AFQMC on cohesion (with the RPA's size correction) gives zinc oxide a cohesive energy from auxiliary-field quantum Monte Carlo of 3.80 eV atom⁻¹ and a proportion of the cohesion energy arising from correlation effects of 40 %. Experimentally, it has a cohesive energy of 3.7735 eV per atom (enthalpy of atomisation at 298.15 K).